Computed values

When Hf2N2Se (Immm) is calculated with WC, the unit cell volume is 171.7 Å³ and the number of formula units Z is 2.